When orthorhombic HfVB₄ (Immm, No. 71) is calculated with r2SCAN meta-GGA, the N(E_F) with SOC is 0.26 per eV per atom and the cohesive energy with SOC is 6.75 eV/atom. We ran r2SCAN meta-GGA on SrPtZn2Sn (Imm2) and found that its ΔH_f is -0.6 eV/atom. We ran r2SCAN meta-GGA on tetragonal CaCo₂Si₂ (I4/mmm, No. 139) and found that its electron-phonon coupling strength is 0.18, its partial λ of the lowest three phonon branches relative to λ_tot is 36 %, its superconducting T_c is 0.00 K, its anisotropic superconducting transition temperature is 0.00 K, its electronic specific heat coefficient γ including electron-phonon enhancement is 4.3 mJ/(K² mol of formula units) and its D(E_F) including both spins is 0.31 per eV per atom. When tetragonal BiOCl (P4/nmm, No. 129) (at 300 K) is calculated with r2SCAN+rVV10, the phonon frequency below which 50% of the heat is carried for a grain size of 100 nm is 71 cm⁻¹ and the phonon frequency below which 90% of the heat is carried for a grain size of 100 nm is 353 cm⁻¹. When Rb on Sr's site in Sr3Te2Br2 (R-3m) is calculated with the study of a defect in DD-RSH-CAM (with r2SCAN+rVV10's lattice and size correction), the donor level below the CBM (DD-RSH-CAM) is 3.23 eV, the defect acceptor level above the VBM (DD-RSH-CAM) is 0.73 eV and the distance of the deepest charge transition level from the closer band edge, calculated with DD-RSH-CAM is 0.73 eV. When cubic Li₄MoBr₆F (F4̄3m, No. 216) is calculated with r2SCAN+U+rVV10, the mean-field ordering temperature is 6.0 K, the Curie–Weiss temperature is -18 K, the magnon bandwidth is 2.1 meV and the max. magnon speed is 1.7 km s⁻¹. When electrons in BaGeN2 (Cmce) is calculated with HSE06+SOC, the maximum S²σ/τ at 300 K for abs(S) ≥ 100 μV/K is 2.4 ×10¹⁰ W/(m K² s) and the maximum S²σ/τ at 600 K for abs(S) ≥ 100 μV/K is 7.3 ×10¹⁰ W/(m K² s). When Ag2CoScF7 (Imma) is calculated with r2SCAN+U, the % change in a per 1% change in cell volume is 0.23, the percentage b-axis strain at 1% volumetric strain is 0.31 and the % change in c per 1% change in cell volume is 0.46. When rhombohedral Pb₂SnBr₆ (R3̄m, No. 166) is calculated with rSCAN (remark: doubtful: it includes the strain energy of another functional's geometry), the ΔH_f is -1.1 eV/atom. When hexagonal LaFe₄B (P6/mmm, No. 191) is calculated with r2SCAN+SOC, the magnetocrystalline anisotropy K is -3.07 MJ/m³, the magnetic anisotropy energy (MAE) is -0.40 meV per magnetic atom and the spin magnetization μ₀M is 1.21 T. When barium zirconate/Ba₀.₅Ca₀.₅Zr₀.₂₅Hf₀.₇₅O₃ on SrZr₀.₇₅Sn₀.₂₅O₃(001) is calculated with a dielectric-dependent hybrid+SOC (remark: this method failed a lab check: barrier for electrons), the ΔE_c (Ba₀.₅Ca₀.₅Zr₀.₂₅Hf₀.₇₅O₃ relative to BaZrO₃) is 0.538 eV. When Chevrel-phase CeMo6Se8 (R-3) is calculated with r2SCAN meta-GGA, the DOS-weighted average of E − E_F over occupied Se 4p states is -3.53 eV. We ran r2SCAN meta-GGA on orthorhombic Sc₅Rh₃ (Cmmm, No. 65) and found that its bare conduction-electron plasma energy E_p is 3.08 eV, its lowest bare plasma energy over all polarisations is 2.40 eV, its lowest plasmon energy is 11.19 eV, its localized surface plasmon resonance quality factor −ε_1/ε_2 at 633 nm is 0.11, its opaque-surface solar absorptance α_sol is 44 % and its visible light transmittance of a 10 nm film is 31 %. When Cs3ScF6 (P4/mnc) is calculated with r2SCAN meta-GGA, the energy above hull (E_hull) is 0.0 meV per atom, the cohesive energy is 4.68 eV/atom and the volumetric mass density is 4.22 g/cm3. When trigonal Li₃DySb₂ (P3̄m1, No. 164) is calculated with r2SCAN meta-GGA, the imaginary part of the dielectric constant due to interband transitions at 0.5 eV is 0.08, the imaginary part of the dielectric constant due to interband transitions at 0.75 eV is 0.01, the imaginary part of the dielectric constant due to interband transitions at 1 eV is 0.01, the imaginary part of the dielectric constant due to interband transitions at 1.25 eV is 4.7, the imaginary part of the dielectric constant due to interband transitions at 1.5 eV is 6.7 and the imaginary part of the dielectric constant due to interband transitions at 2 eV is 16. When Sr on Hf's site next to Ti on Hf's site in HfO2 (Pca21) is calculated with HSE06 hybrid DFT (remark: the host may rearrange around Sr_Hf–Ti_Hf(+1)), the total magnetic moment in charge state +1 is 1 μ_B. When triclinic C₁₁H₁₂ClNO₄S (P1̄, No. 2) is calculated with r2SCAN+rVV10, the energy above hull (E_hull) is 327 meV per atom, the cohesive energy is 4.69 eV/atom and the volumetric mass density is 1.67 g/cm3. We ran r2SCAN meta-GGA on monoclinic YPd₂Zn₅ (C2/m, No. 12) and found that its computed energy gap is 0.0 eV. When cubic PdGaSn (F4̄3m, No. 216) is calculated with r2SCAN meta-GGA, the average Bader volume of Pd is 20.8 Å³, the average Bader volume of Ga is 17.2 Å³ and the average Bader volume of Sn is 21.9 Å³. We ran r2SCAN meta-GGA on tetragonal AcFePH (P4/nmm, No. 129) and found that its product of resistivity and electron mean free path along the least favourable axis is 174 ×10⁻¹⁶ Ω m² and its current spin polarisation P is -18 %. We ran r2SCAN+rVV10 on hexagonal niobium diselenide (0001) deposited on cubic potassium hydride (100) (remark: this method failed a lab check: work of separation) and found that its work of separation is 0.347 J m⁻². We ran r2SCAN+rVV10 on a-Si-Al-O-N (cation ratio Si:Al = 83:17, N/(N+O) = 0.05) (remark: a learned potential made the glass) and found that its specific heat capacity in the harmonic approximation at 500 K is 0.976 J/(g K) and its specific heat capacity in the harmonic approximation at 600 K is 1.04 J/(g K). When GeSeS (C2/c) is calculated with r2SCAN+D4, the volumetric mass density is 3.89 g/cm3 and the signed distance to the hull of all other phases (positive above) is 6 meV per atom. Measurements on GeSeS (β) find a density of 3.6 g/cm³ (phase obtained by shock compression). We ran r2SCAN meta-GGA on monoclinic La₃Co₄Ni₂ (C2/m, No. 12) (remark: metallic, and in good metals electrons carry most of the heat) and found that its Pugh ratio (K/G) is 2.85, its compressional wave velocity is 4.16 km s⁻¹, its sound velocity v_T (shear mode) is 2.03 km s⁻¹, its average sound velocity is 2.28 km s⁻¹, its Debye temperature T_D is 252 K and its minimum lattice thermal conductivity κ_min is 0.63 W m-1 K-1. When Ge2V2O7 (C2/c) is calculated with r2SCAN+U, the 1D u_rms(Ge) at 0 K is 0.037 angstrom, the 1D u_rms(V) at 0 K is 0.039 angstrom and the 1D u_rms(O) at 0 K is 0.061 angstrom. When tetragonal La₂ScNi₃Ge₄ (P4̄m2, No. 115) is calculated with r2SCAN meta-GGA, the number of electrons in occupied 5d states per La atom is 2.2, the DOS-weighted average of E − E_F over occupied La 5d states is -2.63 eV, the number of electrons in occupied 4f states per La atom is 0.2, the DOS-weighted average of E − E_F over occupied La 4f states is -1.57 eV, the number of electrons in occupied 3d states per Sc atom is 1.8 and the DOS-weighted average of E − E_F over occupied Sc 3d states is -1.72 eV. When tetragonal Mg₂InSn₂ (P4/mbm, No. 127) is calculated with r2SCAN meta-GGA, the average Bader volume of Mg is 7.7 Å³, the average Bader volume of In is 28.9 Å³ and the average Bader volume of Sn is 40.0 Å³. When monoclinic MoNbAs₃ (C2/m, No. 12) (-2.4% biaxial strain in the (100) plane) is calculated with PET-OMAD-S (machine-learned potential), the energy relative to the unstrained structure is 14.04 meV per atom and the average in-plane stress (σ_xx + σ_yy)/2 (tensile > 0) is -5.715 GPa. We ran r2SCAN meta-GGA on cubic LiZrIrPb (F4̄3m, No. 216) and found that its energy separation between the two highest valence bands is 0.00 eV. We ran TASK on orthorhombic CsIn₃O₅ (Pnma, No. 62) and found that its computed min. direct gap minus E_g (TASK mGGA) is 0.14 eV. When MgNb3Ir4 (P4/mmm) is calculated with r2SCAN meta-GGA, the reflectivity (450 nm) is 59 %, the reflectivity (550 nm) is 58 %, the reflectivity (633 nm) is 54 % and the reflectivity (650 nm) is 54 %. When trigonal Ba₃Au₂Zn₂P₄ (P3̄m1, No. 164) is calculated with HSE06 hybrid DFT, the computed energy gap is 0.0 eV.